Simulation summary

Formula, Symmetry, Method, Result
Cu₂HgI₂Cl₂, P2, r2SCAN with spin–orbit coupling, valence-band Δ_SO 0.12 eV; magnitude of the valence-band spin splitting 56 meV; spin-splitting parameter α of the valence band 0.51 eV Å; conduction-band spin splitting 12 meV; spin-splitting parameter α of the conduction band 0.41 eV Å
C₁₄H₁₆NiO₂P₂Se₄, P1̄, r2SCAN with spin–orbit coupling, valence-band Δ_SO 0.17 eV; magnitude of the valence-band spin splitting 0.00 meV; spin-splitting parameter α of the valence band 0.00 eV Å; conduction-band spin splitting 0.00 meV; spin-splitting parameter α of the conduction band 0.00 eV Å
ZnAl₂O₄ spinel, Fd3̄m, r2SCAN with spin–orbit coupling, valence-band Δ_SO 0.003 eV; magnitude of the valence-band spin splitting 0.00 meV; spin-splitting parameter α of the valence band 0.00 eV Å; conduction-band spin splitting 0.00 meV; spin-splitting parameter α of the conduction band 0.00 eV Å
CuZn2AlSe4, I-42m, r2SCAN with spin–orbit coupling, valence-band Δ_SO 0.13 eV; magnitude of the valence-band spin splitting 5 meV; spin-splitting parameter α of the valence band 0.14 eV Å; conduction-band spin splitting 0.00 meV
Rb₂NaInCl₆, Fm3̄m, r2SCAN with spin–orbit coupling, valence-band Δ_SO 0.067 eV; magnitude of the valence-band spin splitting 0.00 meV; spin-splitting parameter α of the valence band 0.00 eV Å; conduction-band spin splitting 0.00 meV; spin-splitting parameter α of the conduction band 0.00 eV Å
Zn₂PAt, I4̄2d, r2SCAN with spin–orbit coupling, valence-band Δ_SO 1.30 eV; magnitude of the valence-band spin splitting 0.00 meV; conduction-band spin splitting 0.00 meV
NaAu₃TiSe₄, P4̄3m, r2SCAN with spin–orbit coupling, valence-band Δ_SO 0.084 eV; magnitude of the valence-band spin splitting 0.00 meV; conduction-band spin splitting 0.00 meV
CsNaSnF₆, P312, r2SCAN with spin–orbit coupling, valence-band Δ_SO 0.069 eV; magnitude of the valence-band spin splitting 0.00 meV; conduction-band spin splitting 0.00 meV
CuAuGa₂Te₄, I4̄, r2SCAN with spin–orbit coupling, valence-band Δ_SO 0.54 eV; magnitude of the valence-band spin splitting 0.00 meV; spin-splitting parameter α of the valence band 0.14 eV Å; conduction-band spin splitting 0.00 meV; spin-splitting parameter α of the conduction band 0.51 eV Å